Computed values

* Y3GaC (space group Imma): DFT (r2SCAN) mean Bader basin volume (Y) 17.3 Å³, mean Bader basin volume (Ga) 42.3 Å³, mean Bader basin volume (C) 19.6 Å³
* tetragonal La$_4$GaGe$_2$ (space group I$\bar{4}$2d): DFT (r2SCAN) mean Bader basin volume (La) 25.5 Å³, mean Bader basin volume (Ga) 34.7 Å³, mean Bader basin volume (Ge) 35.2 Å³
* RbAuS3 (space group C2/c): r2SCAN+rVV10 mean Bader basin volume (Rb) 27.7 Å³, mean Bader basin volume (Au) 29.2 Å³, mean Bader basin volume (S) 25.7 Å³
* Na3USn2S6 (space group C2/m): DFT (r2SCAN) mean Bader basin volume (Na) 9.7 Å³, mean Bader basin volume (U) 18.6 Å³, mean Bader basin volume (Sn) 22.1 Å³, mean Bader basin volume (S) 31.9 Å³
* monoclinic ordered Cs$_{0.5}$Rb$_{0.5}$SnCl$_3$ (space group C2/c): r2SCAN+rVV10 mean Bader basin volume (Cs) 38.6 Å³, mean Bader basin volume (Rb) 28.8 Å³, mean Bader basin volume (Sn) 28.7 Å³, mean Bader basin volume (Cl) 35.5 Å³
* C24H24Cl2CuN8O10 (space group P-1): r2SCAN+rVV10 mean Bader basin volume (Cu) 9.7 Å³, mean Bader basin volume (C) 10.0 Å³, mean Bader basin volume (O) 16.7 Å³, mean Bader basin volume (N) 12.6 Å³, mean Bader basin volume (H) 5.6 Å³, mean Bader basin volume (Cl) 5.6 Å³
* hexagonal Ta$_2$Co$_{12}$P$_7$ (space group P$\bar{6}$): DFT (r2SCAN) mean Bader basin volume (Ta) 13.1 Å³, mean Bader basin volume (Co) 9.8 Å³, mean Bader basin volume (P) 12.9 Å³
* Pt3Si (space group P4/mbm): DFT (r2SCAN) mean Bader basin volume (Pt) 16.8 Å³, mean Bader basin volume (Si) 8.6 Å³